First-principles data

| compound | space group | theory | Young's modulus in HSE06 [GPa] | shear modulus in HSE06 [GPa] | bulk modulus [GPa] |
|---|---|---|---|---|---|
| CrVMoO7 | P-1, #2 | hybrid DFT (HSE06) | 93 | 35 | 96.5 |